Calculated properties

Ba6Br2I3Sb (space group C2/m) by r²SCAN+rVV10 -> EFG V_zz (Sb) -0.31 ×10²¹ V/m², asymmetry parameter of the electric field gradient at Sb 0.28, Sb quadrupolar coupling constant C_Q (absolute value) 4.06 MHz, highest pure quadrupole resonance frequency of antimony 1.20 MHz, EFG V_zz (Br) 1.24 ×10²¹ V/m², asymmetry parameter of the electric field gradient at Br 0.17
AsBa8Bi3Se2 (space group P2_1/m) by r2SCAN meta-GGA -> bulk modulus B 27 GPa
magnesium indium chromium sulfide (Mg2InCr3S8) (space group R-3m) by PBEsol+DMFT (remark: not the ground state) -> largest long-lived d-shell local moment in the paramagnetic state 3.140 Bohr magnetons, maximum short-time (τ = 0) d-shell moment 3.340 Bohr magnetons
I41/amd Sn(100) on Cmcm FeAl6(100) by r²SCAN+rVV10 -> work of separation W_sep 1.37 J m⁻², shortest interatomic distance across the interface 2.72 angstrom, contact potential difference Φ(Sn) − Φ(FeAl6) 0.135 eV